Crystal  Symmetry  Theory  Width of the energy range where the principal components of Re ε differ in sign [eV]  Interband ε2 averaged over 800–2500 nm
Al3Ga2Ag4  P3m1, #156  DFT (r2SCAN)  0.00  75
Sn4InAu3Ba2  P-4m2, #115  DFT (r2SCAN)  0.00  23
InRh2La6  C2/m, #12  DFT (r2SCAN)  0.00  45
PtHgCl5  C2/c, #15  r²SCAN+rVV10  1.35  0.14